Computed values

Q: What does DFT (r2SCAN) give for tetragonal In6YZn (P4/mmm)?
A: The formation energy per atom is -0.2 eV/atom.

Q: What does r²SCAN+rVV10 give for trigonal LaP3Y2 (P-3m1)?
A: The formation energy per atom is -1.8 eV/atom.

Q: What does DFT (PBEsol) give for Ag2CdPbO4 (I-42m)?
A: The formation energy per atom is -0.5 eV/atom.

Task: estimate the DFT (r2SCAN) result for tetragonal Cd2OSe (P4/nmm).
Answer: formation energy per atom -0.9 eV/atom

Experimentally, CdTe (zincblende, F-43m) has a formation enthalpy of -100 kJ/mol, or -0.518 eV/atom.
Q: What does r²SCAN+rVV10 give for cubic cadmium telluride (Pm-3n)?
A: The formation energy per atom is -0.4 eV/atom.

Q: What does rev-vdW-DF2 give for orthorhombic Ag2O2Pd (Immm)?
A: The formation energy per atom is -0.3 eV/atom.

Task: estimate the hybrid DFT (HSE06) result for trigonal BiCd4 (P-3m1).
Answer: formation energy per atom 0.1 eV/atom

Task: estimate the DFT (PBEsol) result for orthorhombic FeScZr2 (Pnma).
Answer: formation energy per atom -0.1 eV/atom

Q: What does BEEF-vdW give for trigonal NbRh9Ta2 (P-3m1)?
A: The formation energy per atom is -0.6 eV/atom.

Task: estimate the DFT (PBEsol) result for rhombohedral AlSbTeZn (R3m).
Answer: formation energy per atom -0.3 eV/atom

Task: estimate the DFT (LDA) result for trigonal Cl6CuMnRb2 (P-3m1) (remark: doubtful: it includes the strain energy of another functional's geometry).
Answer: formation energy per atom -1.4 eV/atom

Q: What does r²SCAN+U give for FeTiNbO6 (P42nm)?
A: The formation energy per atom is -2.7 eV/atom.